Crystal & Space group & Theory & Hole Fröhlich coupling constant & Dimensionless Fröhlich coupling strength for conduction electrons \\
\hline
Bi2O2Se & I4/mmm & DFT-r2SCAN & 1.9 & 0.85 \\
rhombohedral Y$_6$MoO$_{12}$ & R-3 & DFT-r2SCAN & 5.0 & 8.3 \\